With r²SCAN, static, by perturbation theory, we obtain for Ga2TeSe (R3m) a powder-averaged static d of 34.02 pm/V and a largest static d for like polarisations of 47.25 pm/V.